We ran r²SCAN on YAgAu4 in F-43m and found that its yttrium 4d density of states at the Fermi energy per eV per yttrium atom is 1.06, its silver 4d density of states at the Fermi energy per eV per silver atom is 0.015 and its gold 5d density of states at the Fermi energy per eV per gold atom is 0.14.
When Sc4CoNi2Rh in R-3m is calculated with r²SCAN, the mean net atomic charge of Sc from Bader analysis is 1.50 e, the mean net atomic charge of Co from Bader analysis is -1.38 e, the mean net atomic charge of Ni from Bader analysis is -1.37 e and the mean net atomic charge of Rh from Bader analysis is -1.88 e.
When ScHgGaAl in Pmmm is calculated with LDA, the mean atomic volume is 17.4 Å^3/atom.
We ran r2SCAN+rVV10 with HSE06 band edges on antisite I on the Cl sublattice (ICl) in TaI2Cl3 in P-1, #2 (2i site at (0.1, 0.78, 0.61), in equilibrium with the host's decomposition products) and found that its midgap formation energy is 0.02 eV.
We ran HSE06 on Rb2CuBr5 in I4mm and found that its calculated energy band gap is 0.94 eV.
When SrCo2(PO4)2 in P-1, #2 is calculated with r2SCAN+U, the magnetic moment per atom is 0.00 μ_B/atom.
We ran r2SCAN+rVV10 on strontium calcium copper antimonide (SrCaCuSb2) in Cmc21, #36 and found that its strontium 4d density of states at the Fermi energy per eV per strontium atom is 0.31, its calcium 3d density of states at the Fermi energy per eV per calcium atom is 0.21, its copper 3d density of states at the Fermi energy per eV per copper atom is 0.36, its antimony 5s density of states at the Fermi energy per eV per antimony atom is 0.013 and its antimony 5p density of states at the Fermi energy per eV per antimony atom is 0.83.
We ran r²SCAN on ordered Cd0.5Hg0.5S in R3m, #160 and found that its mean atomic volume is 25.7 Å^3/atom.
When MoPd6In intermetallic in P4/mmm, #123 is calculated with r²SCAN, the ΔE_f is -0.27 eV atom⁻¹.
When Pd9AlIn2 intermetallic in Immm, #71 is calculated with r²SCAN, the density is 10.83 g/cm3, the average nearest-neighbor distance is 2.694 Å, the lattice constant a is 4.130 Å, the lattice parameter b is 7.298 Å, the unit-cell edge length c is 12.36 Å and the mean In–neighbor distance (12 nearest neighbors) is 2.834 Å.
We ran G₀W₀@r2SCAN on ordered Hg0.5Zn0.5S in R3m, #160 and found that its calculated difference between the direct and fundamental G0W0 band gaps without excitonic effects is 0.00 eV.
When LiGa4VO8 in C2/m is calculated with r2SCAN+U, the conduction-band effective mass is 0.54 mₑ.
When GaBiSSe3 in P1 is calculated with GGA-PBEsol, the ΔE_f is -0.32 eV atom⁻¹.
When La8NiRh5 intermetallic in I-4, #82 is calculated with r²SCAN, the G-modulus is 16 GPa and the Young's modulus of elasticity is 44 GPa.
We ran r²SCAN on Na3GaB4O9 in P21/m and found that its √⟨u_a²⟩ of Na at 298 K is 0.107 Å, its rms displacement of Na along the b axis at 298 K is 0.120 Å, its rms thermal displacement of Na atoms parallel to c at 298 K is 0.122 Å, its √⟨u_a²⟩ of Ga at 298 K is 0.078 Å, its rms displacement of Ga along the b axis at 298 K is 0.074 Å and its rms thermal displacement of Ga atoms parallel to c at 298 K is 0.072 Å.
When nickel gallium chloride (NiGa2Cl8) in C2/c, #15 is calculated with r2SCAN+U+rVV10, the largest local spin moment inside an integration sphere is 1.68 μB.